First-principles data

[r2SCAN+rVV10] BaAuScSe3 (barium gold scandium selenide) [P21/m, monoclinic]: E above hull = 45 meV/atom, cohesive energy = 4.68 eV/atom, calculated density = 6.74 g/cm³, SOC-corrected formation energy = -1.616 eV/atom
[r2SCAN+U+rVV10] Li2MnBr6 (lithium manganese bromide) [P-31m, trigonal]: E above hull = 66 meV/atom, calculated density = 4.04 g/cm³
[r2SCAN+rVV10] CaBiO2(NO3) [Imm2, orthorhombic]: E above hull = 119 meV/atom, cohesive energy = 4.36 eV/atom, calculated density = 4.91 g/cm³, SOC-corrected formation energy = -1.334 eV/atom
[r2SCAN meta-GGA] Li2CaNiH8 [P-3m1]: E above hull = 50 meV/atom, cohesive energy = 2.72 eV/atom, calculated density = 1.98 g/cm³
[r2SCAN+rVV10] Cs3Pa3US8 [R-3m]: E above hull = 48 meV/atom, cohesive energy = 5.34 eV/atom, calculated density = 5.69 g/cm³, SOC-corrected formation energy = -1.763 eV/atom
[r2SCAN+rVV10] Rb3CuTe2 (rubidium copper telluride) [R-3c, rhombohedral]: E above hull = 57 meV/atom, cohesive energy = 2.84 eV/atom, calculated density = 3.59 g/cm³, SOC-corrected formation energy = -0.894 eV/atom
[r2SCAN+U] CoBO3 [R-3c]: E above hull = 49 meV/atom, calculated density = 4.99 g/cm³
[r2SCAN meta-GGA] CsOsC3O3Cl3 [P21/c, monoclinic]: E above hull = 6 meV/atom, cohesive energy = 5.17 eV/atom, calculated density = 3.26 g/cm³, SOC-corrected formation energy = -1.158 eV/atom
[r2SCAN+rVV10] C8H12ClCu [P-1, triclinic]: E above hull = 144 meV/atom, cohesive energy = 4.41 eV/atom, calculated density = 1.69 g/cm³
[r2SCAN meta-GGA] Zn4V2O9 (zinc vanadium oxide) [P-3c1, trigonal]: E above hull = 62 meV/atom, cohesive energy = 4.74 eV/atom, calculated density = 5.58 g/cm³
[r2SCAN meta-GGA] Li4RuTcO6 [C2]: E above hull = 6 meV/atom, cohesive energy = 4.85 eV/atom, calculated density = 5.06 g/cm³
[r2SCAN meta-GGA] Sc3AlSe6 (scandium aluminum selenide) [Cmc21, orthorhombic]: E above hull = 105 meV/atom, cohesive energy = 4.72 eV/atom, calculated density = 4.58 g/cm³
[r2SCAN meta-GGA] MnNb3O6 (manganese niobium oxide) [C2/m, monoclinic]: E above hull = 28 meV/atom, cohesive energy = 6.48 eV/atom, calculated density = 6.05 g/cm³
[r2SCAN+rVV10] CN5S5O3F [P-1]: E above hull = 366 meV/atom, cohesive energy = 3.97 eV/atom, calculated density = 2.30 g/cm³
[r2SCAN meta-GGA] KGaCr2O8 [C2/m]: E above hull = 0.0 meV/atom, cohesive energy = 4.75 eV/atom, calculated density = 3.19 g/cm³
[r2SCAN meta-GGA] Ba2PtH6 (barium platinum hydride) [Cmce, orthorhombic]: E above hull = 0.0 meV/atom, cohesive energy = 3.31 eV/atom, calculated density = 6.07 g/cm³, SOC-corrected formation energy = -0.666 eV/atom
[r2SCAN+rVV10] Rb4ICl3 [I4/mmm, tetragonal]: E above hull = 39 meV/atom, cohesive energy = 3.19 eV/atom, calculated density = 3.06 g/cm³, SOC-corrected formation energy = -2.096 eV/atom
[r2SCAN+rVV10] palladium diselenide [P21/c, monoclinic]: E above hull = 10 meV/atom, cohesive energy = 3.60 eV/atom, calculated density = 6.68 g/cm³; vs experiment: PdSe2 (distorted pyrite-type orthorhombic, Pbca): density 6.77 g/cm³
[r2SCAN meta-GGA] TlFeTiS3 [P-1]: E above hull = 0.0 meV/atom, cohesive energy = 4.40 eV/atom, calculated density = 5.28 g/cm³, SOC-corrected formation energy = -0.986 eV/atom
[r2SCAN+rVV10] C11H18CdO10 [P-1, triclinic]: E above hull = 139 meV/atom, cohesive energy = 4.57 eV/atom, calculated density = 1.97 g/cm³
[r2SCAN+rVV10] Rb2PaSb2S6 [C2/m]: E above hull = 84 meV/atom, cohesive energy = 4.07 eV/atom, calculated density = 4.25 g/cm³, SOC-corrected formation energy = -1.098 eV/atom
[r2SCAN meta-GGA] beta-Sr2SiO4 [P21/c]: E above hull = 0.0 meV/atom, cohesive energy = 6.10 eV/atom, calculated density = 4.54 g/cm³; vs experiment: Sr2SiO4 (phase not stated): density 4.5 g/cm³
[r2SCAN+rVV10] C35H24Cu2N2O14 [P-1, triclinic]: E above hull = 213 meV/atom, cohesive energy = 5.34 eV/atom, calculated density = 1.65 g/cm³
[r2SCAN meta-GGA] PtRhSnO6 (platinum rhodium tin oxide) [P42nm, tetragonal]: E above hull = 48 meV/atom, cohesive energy = 4.59 eV/atom, calculated density = 8.49 g/cm³, SOC-corrected formation energy = -1.113 eV/atom